When tetragonal SnRbTe2 (I4/mcm) is calculated with r²SCAN, the ΔH_f is -0.67 eV per atom.
We ran HSE06 on a neutral Ba vacancy defect (16-fold site) in hexagonal Al5GaSrBa4 (P-6m2) (periodic cell with 44 atoms) and found that its DOS near E_F (about ±0.4 eV) is 0.570 states/eV per atom.
We ran r²SCAN on rhombohedral ZnCuNiLa (R3m) and found that its 3d orbital population per Cu atom (occupied states) is 9.7, its occupied Cu 3d band center relative to the Fermi level is -3.46 eV, its 3d orbital population per Zn atom (occupied states) is 10 and its occupied Zn 3d band center relative to the Fermi level is -7.41 eV.
When rhombohedral PbSi2C2 (R3m) is calculated with r2SCAN+rVV10, the ΔH_f is 0.46 eV per atom.
We ran r2SCAN+rVV10 on rhombohedral YOF(0001) grown on cubic TaC(100) (remark: this method missed its lab check) and found that its film k-value (static, out-of-plane) is 11.3.
When orthorhombic MgBaS2 (Pmmn) is calculated with r2SCAN+rVV10 shifted to the HSE06 gap, the long-wavelength limit of the optical refractive index n_∞ is 2.15, the ε_inf is 4.61, the real refractive index (589 nm) is 2.23, the Δn(λ → ∞) is 0.046, the Δn at 589 nm is 0.056 and the V_d is 19.
When NiCo2IrSe8 (P2/m) is calculated with r2SCAN with spin–orbit coupling, the m_orb(Ni) for M ∥ b is 0.067 μ_B and the m_orb(Co) for M ∥ b is 0.066 μ_B.
We ran r2SCAN+U on MnO2 (I4/m) and found that its m_h (∥ ab) is 2.7 m0 and its m*_h,∥c is 4.6 m0.
When spinel Hf3N4 is calculated with r²SCAN, the maximum zone-centre vibrational frequency of the computational cell is 817.9 cm⁻¹.
When TiSnTaS6 (R3) is calculated with HSE06+D3(BJ), the calculated energy gap is 0.00 eV.
We ran r²SCAN on monoclinic Nd2B5 (C2/c) (remark: metallic, and in good metals electrons carry most of the heat) and found that its B/G ratio is 1.57, its longitudinal sound velocity is 6.10 km s⁻¹, its v_t is 3.58 km s⁻¹, its average sound velocity is 3.97 km s⁻¹, its Debye temp. is 495 K and its κ_min is 1.3 W/(m·K).
We ran HSE06 on orthorhombic CrLaSe3(010) (Pnma) (5.9 Å thick) (remark: doubtful: it includes the strain energy of another functional's geometry) and found that its surface energy γ is 0.85 J m⁻².